body-centered tetragonal In(101) covered by hexagonal MoN(11-20) by r2SCAN+rVV10 -> work of separation 2.02 J/m², d_min (film–substrate) 2.29 Å, work function difference (MoN minus In) 0.0883 eV